Calculated properties

[DFT (r2SCAN)] Ni3Al2Si (Cmmm, no. 65): states at the Fermi level = 0.35 per eV per atom
[DFT (r2SCAN)] UGa3 (Pm-3m): shear modulus = 64.3 GPa, Young's modulus = 157 GPa, Poisson ratio = 0.22, density = 9.63 g/cm³, hydrostatic bulk modulus = 92.5 GPa, universal anisotropy index = 0.08 [observed: density = 9.686 g/cm³ (Cu3Au type, X-ray density), bulk modulus = 99 GPa (AuCu3 type)]